Computed values

compound; symmetry; functional; unit cell volume [Å³]; number of atoms in the cell; volume per atom [Å³]
orthorhombic Au2Al; Pnma, #62; r²SCAN; 197.8; 12; 16.48